First-principles data

RhCu in Pm3̄m, no. 221 / RPBE (remark: another spin order may be lower) / net moment 0.98 μB/formula unit
NaCo₃O₆ in Cm, no. 8 / PBEsol (remark: the magnetic order is undecided) / net moment m per formula unit 0.00 Bohr magnetons
Ba₂Cd(BO₃)₂ in C2/m, no. 12 / rev-vdW-DF2 / total magnetic moment per formula unit 0.00 μB
RbMgMnF₆ in Imma, no. 74 / r²SCAN / total magnetic moment 0.00 μB per formula unit
beta-MnS in F-43m / BLYP (remark: in its own antiferromagnetic order) / magnetic moment 0.00 μB per formula unit
TbCrO3 in Pnma / r²SCAN+U (remark: 4f moments left out) / total magnetic moment 0.00 μB/formula unit
GeSb2Se5 in P21/m / HSE06+D3 / net moment per formula unit 0.00 μB
Rb₄CdI₆ in Im3̄m, no. 229 / r²SCAN+rVV10 / total magnetization 0.00 μB per formula unit
VNiSi in F4̄3m, no. 216 / r²SCAN (remark: another spin order may be lower) / magnetic moment 1.00 μB/formula unit
Sc₃Co₂Ge₃ in Cmcm, no. 63 / PBE / magnetic moment 0.00 μB/formula unit
MnP-type IrSi in Pnma / r²SCAN-L / magnetic moment per formula unit 0.00 μB
thallium hexafluoroantimonate in R3̄m, no. 166 / r²SCAN / total spin moment 0.00 μB/formula unit
K₂TlSbI₆ in R3, no. 146 / r²SCAN / magnetic moment per formula unit 0.00 μB
Ta₅Ga₃ in I4/mcm, no. 140 / PBE / magnetic moment per formula unit 0.00 μB
RhNi₆Au in P4/mmm, no. 123 / LDA (remark: another spin order may be lower) / net magnetic moment 4.26 μB per formula unit
K2TeI6 in P4/mnc / r²SCAN+rVV10 / net moment per formula unit 0.00 μB
Fr₂PtSb₂ in Cmcm, no. 63 / r²SCAN+rVV10 / magnetic moment 0.00 μB/formula unit
Sr₂CrNbO₆ in C2/m, no. 12 / WC (remark: not the ground state) / total magnetization 3.0 μB per formula unit
Cd₁₅Be₈PdO₂₄ in P1, no. 1 / r²SCAN / magnetic moment 0.00 μB per formula unit
KAg₃Te₂ in C2/m, no. 12 / HSEsol / total spin moment per formula unit 0.00 μB
MgBe2F6 in C2 / r²SCAN0 / total spin moment 0.00 μB/formula unit
zinc blende silver iodide / r²SCAN / total spin moment 0.00 μB/formula unit
Ho₂Co₂GeC in Immm, no. 71 / r²SCAN (remark: 4f moments left out) / total magnetization 0.00 μB per formula unit
cesium metatitanate in Cmcm, no. 63 / HSEsol / magnetic moment per formula unit 0.00 μB
cerium antimonide in Fm3̄m, no. 225 / HISS (remark: other calculations of this phase find no net moment) / net moment m per formula unit 1.01 Bohr magnetons
Ba₃Zn₄ in Cmcm, no. 63 / r²SCAN / magnetic moment 0.00 μB per formula unit
CrSbS2 in Pc / r²SCAN+rVV10 / total magnetic moment per formula unit 0.00 μB
UTiO₅ in Pbcm, no. 57 / HSE06+D3 / net moment per formula unit 0.00 μB
NiGaTe₂ in I4/mmm, no. 139 / r²SCAN+rVV10 / net magnetic moment 0.00 μB per formula unit
La2CuNiO5 in P4/mmm / r²SCAN / magnetic moment 0.00 μB/formula unit
Mn₄RuSi₃ in P3̄1m, no. 162 / r²SCAN / net moment per formula unit 13.29 μB
VHf₂NbO₈ in Cmm2, no. 35 / HSE06 (remark: another spin order may be lower) / magnetic moment 2.00 μB/formula unit